## SnZrTe3 (R3m)
DFT (PBEsol) results
unit cell volume (hexagonal axes): 548.2 Å³
number of formula units Z: 3

## tetragonal PdNiSi (#129)
N12 results
unit cell volume: 74.91 Å³
number of formula units Z: 2

## TaMo3Te8 (P-6m2)
rev-vdW-DF2 results
unit cell volume: 308.8 Å³
number of formula units Z: 1
volume per atom: 25.73 Å³

## hexagonal ZnSnO2 (#187)
rev-vdW-DF2 results
unit cell volume: 139.7 Å³
number of atoms in the cell: 8

## BaSbTe2F (C2/m)
HSE06+D3(BJ) results
unit cell volume (20 atoms): 587.3 Å³

## MgNb2Rh3 (P4/mmm)
PET-OMat-S (machine-learned potential) results
unit cell volume: 94.94 Å³
number of formula units Z: 1

## tetradymite-type Sb2Te2Se (R-3m)
RPBE results
remark: it relaxed far from the starting structure
unit cell volume (hexagonal axes, 15 atoms): 606.0 Å³

## tetragonal CsCaIBr2 (#123)
r2SCAN meta-GGA results
unit cell volume (5 atoms): 203.1 Å³

## rhombohedral CaGa2As2 (#166)
r2SCAN+rVV10 results
unit cell volume (hexagonal axes): 339.6 Å³
number of formula units Z: 3
volume per atom: 22.64 Å³

## tetragonal Pt5Li (#123)
PET-OMat-S (machine-learned potential) results
unit cell volume: 90.38 Å³
number of atoms in the cell: 6

## Ti6PdPt (Pm-3)
SCAN+rVV10 results
unit cell volume: 125.2 Å³
number of formula units Z: 1
volume per atom: 15.65 Å³

## orthorhombic Zr3Mn4Ge4 (#71)
r2SCAN meta-GGA results
unit cell volume: 366.7 Å³
number of atoms in the cell: 22
volume per atom: 16.67 Å³

## Al2O3 (R3m)
rigid-ion Morse (force field) results
unit cell volume (hexagonal axes, Z = 3): 131.8 Å³
volume per atom: 8.787 Å³

## orthorhombic UMoSi (#62)
r2SCAN meta-GGA results
unit cell volume: 210.2 Å³
number of atoms in the cell: 12

## tetragonal CsPbBr2Cl (#123)
DFT (PBE) results
unit cell volume: 207.4 Å³
number of formula units Z: 1

## Ag5SbS4 (Cc)
HSEsol results
unit cell volume: 819.6 Å³
number of formula units Z: 4

## tetragonal TaIr2Ni (#123)
r2SCAN-L results
unit cell volume: 57.17 Å³
number of atoms in the cell: 4

## Sc2Pd11AuIn2 (I4/mmm)
PET-OMat-S (machine-learned potential) results
unit cell volume: 525.6 Å³
number of atoms in the cell: 32

## HfGeO4 (Pc)
DFT-LDA results
unit cell volume (Z = 2): 121.9 Å³

## rhombohedral SrCO3 (#155)
vdW-DF-cx results
unit cell volume (hexagonal axes): 217.5 Å³
number of atoms in the cell: 15

## cubic Laves phase NbCo2
DFT (PBEsol) results
unit cell volume (24 atoms): 294.2 Å³

## rhombohedral InSbTe2 (#160)
rVV10 results
unit cell volume (hexagonal axes): 417.0 Å³
number of formula units Z: 3

## trigonal Ga2Al2P3Bi (#156)
r2SCAN meta-GGA results
unit cell volume: 183.2 Å³
number of formula units Z: 1

## AlSiAsO6 (P42nm)
r2SCAN+rVV10 results
unit cell volume: 152.5 Å³
number of formula units Z: 2